r2SCAN+rVV10 gives monoclinic Ba₄SbN (space group C2/c, No. 15) an electrons outside the atoms per formula unit of 0.02.
r²SCAN gives tetragonal AlGa₂Sc₅ (space group I4/mcm, No. 140) an electrons outside the atoms per formula unit of 0.04.
r²SCAN predicts that monoclinic InSrBa₃ (space group C2/m, No. 12) has an electrons outside the atoms per formula unit of 0.02.
r²SCAN gives tetragonal Al₄Mg₈Ca (space group I4/mmm, No. 139) an electrons outside the atoms per formula unit of 0.72.
r²SCAN predicts that La4O3Br4 (space group Pmm2) has an electrons outside the atoms per formula unit of 0.20.
r²SCAN predicts that hexagonal Au₃Mg₂Ca₃ (space group P6₃/mcm, No. 193) has an electrons outside the atoms per formula unit of 0.02.
r2SCAN+rVV10 predicts that La6SnP4 (space group Cmcm) has an electrons outside the atoms per formula unit of 0.03.
r²SCAN predicts that orthorhombic GaPd₂Ca₆ (space group Immm, No. 71) has an electrons outside the atoms per formula unit of 0.32.
r²SCAN gives cubic AgRhLa₄ (space group F4̄3m, No. 216) an electrons outside the atoms per formula unit of 0.04.
r²SCAN predicts that Y6C2S (space group C2/m) has an electrons outside the atoms per formula unit of 0.55.
r²SCAN gives Ti2Ni (space group Fd-3m) an electrons outside the atoms per formula unit of 0.03.
r²SCAN gives orthorhombic Ni₂Ca₃ (space group Cmmm, No. 65) an electrons outside the atoms per formula unit of 0.62.